Computed values

YNbTe2 (space group P-3m1)
functional: DFT (PBE)
volume of the unit cell: 99.69 Å³
number of atoms in the cell: 4

PbSnTe2 (space group P4/mmm)
functional: DFT (PBEsol)
unit-cell volume: 128.5 Å³
number of atoms in the cell: 4
volume per atom: 32.12 Å³

Sc6IrCo5 (space group Cmmm)
functional: DFT (PBEsol)
unit cell volume: 356.2 Å³
number of formula units Z: 2

RbNaCN2 (space group P2/c)
functional: r2SCAN meta-GGA
unit cell volume: 172.8 Å³
number of atoms in the cell: 10

Pd2ZrSi2 (space group I4/mmm)
functional: DFT (PBEsol)
unit-cell volume (10 atoms): 155.4 Å³

CuScAl4O8 (space group R3m)
functional: r2SCAN meta-GGA
unit-cell volume (hexagonal axes): 409.8 Å³
number of atoms in the cell: 42

V8Au (space group I4/mmm)
functional: DFT (PBEsol)
unit cell volume (Z = 2): 240.4 Å³

TaWSe4 (space group P-3m1)
functional: PBE+D3(BJ)
conventional cell volume (12 atoms): 247.5 Å³

Fe7W (space group Im-3m)
functional: DFT (PBEsol)
unit cell volume: 183.4 Å³
number of atoms in the cell: 16

Zn2GeAs5 (space group I-42m)
functional: r2SCAN meta-GGA
unit cell volume: 371.2 Å³
number of formula units Z: 2

Sr4Ir2CdIn3 (space group Cm)
functional: r2SCAN meta-GGA
unit cell volume (20 atoms): 576.9 Å³

Cu4GeO4 (space group C2/m)
functional: r2SCAN meta-GGA
unit cell volume: 1606 Å³
number of formula units Z: 16

Ta3NbP4 (space group C2)
functional: DFT (PBEsol)
volume of the unit cell (16 atoms): 248.2 Å³

TiWSi4 (space group Amm2)
functional: PET-OMAD-S (machine-learned potential)
unit cell volume: 165.4 Å³
number of formula units Z: 2
volume per atom: 13.79 Å³

zinc-blende ZnS
functional: r²SCAN+D4
cell volume (Z = 4): 154.8 Å³

CaSm (space group R-3m)
functional: DFT (PBE)
unit cell volume (hexagonal axes, Z = 3): 243.4 Å³
volume per atom: 40.57 Å³